{"formula": "Lu3NbO7", "sg": "Cmcm", "case": "in the La3NbO7 lattice", "xc": "DFT (r2SCAN)", "remark": "without LO-TO splitting", "highest zone-center phonon frequency [cm⁻¹]": 847}